Simulation summary

rhombohedral La<sub>5</sub>ScO<sub>9</sub> (R3) | SevenNet-l3i5+D3(BJ) (machine-learned potential) | G<sub>Hill</sub> 29.09 GPa | Young's modulus E in the Hill approximation 78.57 GPa | second-order elastic constant C<sub>11</sub> 167.6 GPa | second-order elastic constant C<sub>12</sub> 99.79 GPa | second-order elastic constant C<sub>13</sub> 53.28 GPa | second-order elastic constant C<sub>33</sub> 96.48 GPa
trigonal PbB<sub>2</sub>O<sub>3</sub>F<sub>2</sub> (P31m) | r²SCAN | r2SCAN high-frequency relative permittivity 3.28
Ag6AlSn (Pmm2), Cu substituting for Ag (site 4 of 4), 1 in 24 | GGA-PBE | lattice parameter along the a axis 4.732 angstrom | lattice parameter b 5.995 angstrom | c-axis lattice parameter 5.107 angstrom | doped-site bond distance d<sub>avg</sub>, averaged over the 12 nearest neighbours 2.894 angstrom | atomic volume change ΔΩ/Ω<sub>0</sub> -0.985 %
Pd2Cu2Zn3Sn (Fmmm), wavelength: 800, thickness: 10 | GGA-PBEsol | lowest principal plasma energy 7.08 eV | reflectance (800 nm) 84 % | plasmonic FOM (−Re ε/Im ε) at 800 nm 2.28 | CIELAB L* 81 | CIE a* -1 | CIE b* 14